First-principles data

- (100) Mg2TiIr5B2 surface (P4/mbm, tetragonal): r²SCAN energy of adsorption of CO (r²SCAN meta-GGA) -2.228 eV